First-principles data

## CuAlO2 (Fd-3m)
r2SCAN results
unit-cell volume (64 atoms): 580.5 Å³

## La8Ta7PO32 (P1)
r²SCANh results
unit-cell volume (48 atoms): 641.8 Å³